Simulation summary

## Li5AlS4 in No. 11
DFT (r2SCAN) results
electron–LO-phonon coupling constant α_e: 2.18
polaron binding energy for electrons: 102 meV
polaron effective mass m*_p (electron): 0.80 m_0
α_h: 3.62
hole-polaron binding energy E_b: 171 meV
⟨ħω_LO⟩: 45 meV